First-principles data

Within PET-OMat-S (machine-learned potential), titanium monocarbide (TiC) (P63mc, hexagonal) is found to have a conventional cell volume (Z = 4) of 96.28 Å³ and a volume per atom of 12.04 Å³.

LiY2B6 (lithium yttrium boride) (Pmma, orthorhombic) was studied in r2SCAN, where its conventional cell volume (18 atoms) equals 197.1 Å³.